First-principles data

Q: What does r2SCAN+rVV10 give for SrP [P-62m]?
A: The ab-plane effective electron mass is 1.1 mₑ and the c-axis electron effective mass is 0.14 mₑ.